First-principles data

When tetragonal PbPd2La2 [P4/mbm] is calculated with r²SCAN, the cell volume V (10 atoms) is 253.0 Å³. We ran r2SCAN+rVV10 on K2S3 [Cmc21] and found that its unit cell volume is 527.0 Å³ and its number of formula units Z is 4. When tetragonal PaCs3O4 [P4/mmm] is calculated with r²SCAN, the unit cell volume is 199.2 Å³ and the number of atoms in the cell is 8. When monoclinic Sn3PbO4 [Cm] is calculated with rev-vdW-DF2, the conventional cell volume is 290.9 Å³ and the number of atoms in the cell is 16. When hexagonal ZnLi2 [P6/mmm] is calculated with r²SCAN, the unit cell volume is 45.47 Å³, the number of formula units Z is 1 and the volume per atom is 15.16 Å³. When Al2SiO5 [Cmcm] is calculated with HSE, the cell volume V (32 atoms) is 293.3 Å³. We ran GFN1-xTB (tight binding) on orthorhombic Al4PAs3 [Pmm2] and found that its volume of the unit cell is 172.4 Å³ and its number of formula units Z is 1. When tetragonal Cd2Rh [P4/mmm] is calculated with r2SCAN+rVV10, the unit-cell volume is 61.14 Å³, the number of atoms in the cell is 3 and the volume per atom is 20.38 Å³. We ran rigid-ion Morse (force field) on orthorhombic Ti2SnO6 [C222] and found that its unit cell volume (Z = 2) is 372.7 Å³ and its volume per atom is 20.71 Å³. When monoclinic SnSi5Ge5C [Pm] is calculated with GGA-PBE, the unit-cell volume (Z = 1) is 251.1 Å³. We ran OFR2 on tetragonal GaSc4N5 [I-4m2] and found that its volume of the conventional unit cell is 274.7 Å³ and its number of formula units Z is 2. When tetragonal CuBa2N2 [I4/mmm] is calculated with r²SCAN, the conventional cell volume is 215.0 Å³ and the number of formula units Z is 2.